Calculated properties

Crystal & Symmetry & Method & Result \\
\hline
LaCu$_{4}$Ga$_{6}$ & P-6m2 & r²SCAN & electric field gradient V$_{zz}$ at La -6.18 ×10²¹ V/m²; η$_{Q}$(La) 0.00; absolute value of the nuclear quadrupole coupling constant of lanthanum 30.8 MHz; max. NQR freq. (La) 6.59 MHz \\
Zr$_{3}$Rh$_{2}$In$_{3}$ & P-62m & r²SCAN & electric field gradient V$_{zz}$ at Zr 7.80 ×10²¹ V/m²; η$_{Q}$(Zr) 0.14; absolute value of the nuclear quadrupole coupling constant of zirconium 33.2 MHz; max. NQR freq. (Zr) 9.92 MHz; electric field gradient V$_{zz}$ at Rh 11.4 ×10²¹ V/m²; η$_{Q}$(Rh) 0.00 \\
C18H15ClN2 & P-1 & r2SCAN+rVV10 & electric field gradient V$_{zz}$ at Cl 34.9 ×10²¹ V/m²; η$_{Q}$(Cl) 0.15; absolute value of the nuclear quadrupole coupling constant of chlorine 69.0 MHz; max. NQR freq. (Cl) 34.6 MHz \\
FeRu$_{4}$Al$_{5}$ & P4/mmm & r²SCAN & electric field gradient V$_{zz}$ at Fe 1.67 ×10²¹ V/m²; η$_{Q}$(Fe) 0.94 \\
TiMo & Cmmm & r²SCAN & electric field gradient V$_{zz}$ at Ti -2.16 ×10²¹ V/m²; η$_{Q}$(Ti) 0.09; absolute value of the nuclear quadrupole coupling constant of titanium 12.9 MHz; max. NQR freq. (Ti) 2.76 MHz; electric field gradient V$_{zz}$ at Mo 10.0 ×10²¹ V/m²; η$_{Q}$(Mo) 0.74 \\
HfTi$_{4}$Sn & P6/mmm & r²SCAN & electric field gradient V$_{zz}$ at Hf 6.41 ×10²¹ V/m²; η$_{Q}$(Hf) 0.00; absolute value of the nuclear quadrupole coupling constant of hafnium 523 MHz; max. NQR freq. (Hf) 112 MHz; electric field gradient V$_{zz}$ at Ti 0.68 ×10²¹ V/m²; η$_{Q}$(Ti) 0.00 \\
NiGaS$_{2}$ & P-4m2 & r²SCAN & electric field gradient V$_{zz}$ at Ni 5.23 ×10²¹ V/m²; η$_{Q}$(Ni) 0.12; absolute value of the nuclear quadrupole coupling constant of nickel 20.5 MHz; max. NQR freq. (Ni) 10.3 MHz; electric field gradient V$_{zz}$ at Ga -0.75 ×10²¹ V/m²; η$_{Q}$(Ga) 0.04 \\
Rb3KTh2Se6 & C2/m & r2SCAN+rVV10 & electric field gradient V$_{zz}$ at K 1.93 ×10²¹ V/m²; η$_{Q}$(K) 0.58; absolute value of the nuclear quadrupole coupling constant of potassium 2.82 MHz; max. NQR freq. (K) 1.49 MHz; electric field gradient V$_{zz}$ at Th 14.5 ×10²¹ V/m²; η$_{Q}$(Th) 0.58 \\